When a tetragonal AlGaAs₂(001) [zincblende (100)]/cubic GaP(100) junction, coincidence cell 2 is calculated with r²SCAN+rVV10, the closest approach of atoms across the junction is 2.35 Å.
We ran r²SCAN+rVV10 on a cubic NiSi₂(110)/cubic Gd₂O₃(110) junction and found that its d_min (film–substrate) is 1.72 Å and its interface dipole potential step ΔV is 2.80 eV.
When a cubic Au(100)/orthorhombic BaCO₃(101) junction, coincidence cell 2 is calculated with r²SCAN+rVV10, the d_min (film–substrate) is 2.36 Å and the interface dipole potential step ΔV is 1.36 eV.
When a tetragonal In(101)/monoclinic ScAl₃N₄(010) [wurtzite (11-20)] junction is calculated with r²SCAN+rVV10, the d_min (film–substrate) is 2.25 Å and the interface dipole potential step ΔV is 1.12 eV.
When Cmcm CaTi2O4(001) on C2/m Y2Si2O7(010) is calculated with r²SCAN+rVV10, the d_min (film–substrate) is 2.13 Å and the interface dipole potential step ΔV is 1.06 eV.
When a cubic Sc₄C₃(100)/tetragonal AgYTe₂(001) junction is calculated with r²SCAN+rVV10, the d_min (film–substrate) is 2.25 Å.
We ran r²SCAN+rVV10 on a cubic Al(111)/TiO₂(100) [P4₂/mnm] junction and found that its d_min (film–substrate) is 1.80 Å and its interface dipole potential step ΔV is -1.37 eV.
When a hexagonal Pd₂Ge(10-10)/tetragonal CuAlS₂(101) junction is calculated with r²SCAN+rVV10, the d_min (film–substrate) is 2.40 Å.
When a cubic Ir(100)/tetragonal BaZrN₂(001) junction is calculated with r²SCAN+rVV10, the d_min (film–substrate) is 1.89 Å and the interface dipole potential step ΔV is 4.24 eV.
When a tetragonal CoPt(101)/trigonal Mg₃Sb₂(0001) junction is calculated with r²SCAN+rVV10, the d_min (film–substrate) is 2.60 Å and the interface dipole potential step ΔV is 2.51 eV.
When a cubic MgAl₂O₄(100)/tetragonal AgAlS₂(101) junction is calculated with r²SCAN+rVV10, the d_min (film–substrate) is 1.76 Å.
We ran r²SCAN+rVV10 on Fm-3m TiN(100) on P63/mmc BaAgP(10-10) and found that its d_min (film–substrate) is 2.34 Å and its interface dipole potential step ΔV is -0.390 eV.
We ran r²SCAN+rVV10 on a cubic LiZn(111)/trigonal HfS₂(0001) junction and found that its d_min (film–substrate) is 2.27 Å and its interface dipole potential step ΔV is -2.24 eV.
When a cubic TaC(100)/trigonal AgScSe₂(10-10) junction is calculated with r²SCAN+rVV10, the d_min (film–substrate) is 2.31 Å and the interface dipole potential step ΔV is -1.57 eV.
When a SiO₂(001) [P4₁2₁2]/cubic PbF₂(111) junction is calculated with r²SCAN+rVV10, the d_min (film–substrate) is 1.60 Å.
We ran r²SCAN+rVV10 on a hexagonal YCu₅(0001)/cubic CdS(111)B junction, coincidence cell 2 and found that its d_min (film–substrate) is 2.32 Å and its interface dipole potential step ΔV is -0.812 eV.
We ran r²SCAN+rVV10 on a cubic Cu(110)/cubic CdS(110) junction and found that its d_min (film–substrate) is 2.23 Å and its interface dipole potential step ΔV is -0.34 eV.
We ran r²SCAN+rVV10 on a rhombohedral PdCoO₂(01-12)/orthorhombic Li₂PdO₂(001) junction and found that its d_min (film–substrate) is 1.94 Å and its interface dipole potential step ΔV is 1.70 eV.
We ran r²SCAN+rVV10 on an orthorhombic Sr₂Nb₂O₇(010)/cubic Si(100) junction and found that its d_min (film–substrate) is 1.67 Å and its interface dipole potential step ΔV is -1.35 eV.
We ran r²SCAN+rVV10 on Fm-3m Au(111) on P4bm Ba2TiSi2O8(100) and found that its d_min (film–substrate) is 2.19 Å and its interface dipole potential step ΔV is 1.53 eV.
When a cubic PaAs(100)/cubic BeTe(100) junction is calculated with r²SCAN+rVV10, the d_min (film–substrate) is 2.53 Å and the interface dipole potential step ΔV is -1.60 eV.
We ran r²SCAN+rVV10 on a tetragonal CoPt(001)/monoclinic AlGa₃N₄(010) [wurtzite (11-20)] junction and found that its d_min (film–substrate) is 2.07 Å and its interface dipole potential step ΔV is 0.23 eV.
We ran r²SCAN+rVV10 on an orthorhombic ZrSi₂(021)/cubic GaP(110) junction and found that its d_min (film–substrate) is 2.25 Å and its interface dipole potential step ΔV is 0.37 eV.
When I4/m Nb4N5(100) on C2/m Zn2V2O7(111) is calculated with r²SCAN+rVV10, the d_min (film–substrate) is 1.96 Å and the interface dipole potential step ΔV is -2.19 eV.